DFT results

Bi2F7 (P21/m) by r²SCAN+rVV10 => distance to the convex hull 16 meV per atom, cohesive energy 3.68 eV per atom, volumetric mass density 6.99 g/cm³, formation energy with SOC -2.302 eV per atom